Values from experiment

SiO2 (high quartz (hexagonal), P6222, 9 atoms per cell, high-temperature form) by measurement -> unit cell volume 118.9 Å³
BaMg2V2O8 (I41/acd, Z = 8) by measurement -> unit cell volume 1306 Å³